| Compound | Space group | Method | Unit cell volume (Z = 4) [Å³] |
|---|---|---|---|
| Sb4SiSe8 | F-43m | PBEsol | 1477 |